- MnNiGaSb (space group P3m1): r²SCAN+rVV10 unit cell volume 68.68 Å³, number of formula units Z 1
- C6H4ClN3 (space group Fdd2): HSE06+D3(BJ) unit-cell volume 2581 Å³, number of atoms in the cell 224
- alpha-beryllium bromide: SCAN unit-cell volume (Z = 4) 334.3 Å³
- Y2Cu5Bi (space group Pmm2): r2SCAN meta-GGA cell volume V (80 atoms) 1506 Å³
- SrAu2SnSe4 (space group I222): DFT (PBEsol) volume of the unit cell 432.6 Å³, number of formula units Z 2
- NbCoSi (space group P-62m): PET-OMat-S (machine-learned potential) conventional cell volume 122.1 Å³, number of formula units Z 3
- ordered GaAs0.75Sb0.25 (space group Pm): MACE-MPA-0 (machine-learned potential) volume of the unit cell (8 atoms) 201.8 Å³
- LaOF (space group F-43m): r2SCAN meta-GGA conventional cell volume 189.5 Å³, number of atoms in the cell 12
- ThCu3 (space group Cmcm): r2SCAN meta-GGA cell volume V 271.2 Å³, number of atoms in the cell 16
- Hg3Se (space group P4/mmm): r2SCAN meta-GGA volume of the unit cell (Z = 1) 105.8 Å³, volume per atom 26.46 Å³
- AuPdIn (space group F-43m): PET-MAD-S 1.6 (machine-learned potential) unit-cell volume (Z = 4) 249.1 Å³
- marcasite-type nickel diselenide (space group Pnnm): r2SCAN meta-GGA cell volume V 112.0 Å³, number of formula units Z 2